DFT results

Task: estimate the PET-OMat-S+D3(BJ) (machine-learned potential) result for MgO (F-43m).
Answer: cell volume V 95.76 Å³, number of formula units Z 4 and volume per atom 11.97 Å³

Task: estimate the r²SCAN result for Zr2Sc3N5 (#166).
Answer: cell volume V (hexagonal axes) 349.2 Å³ and number of atoms in the cell 30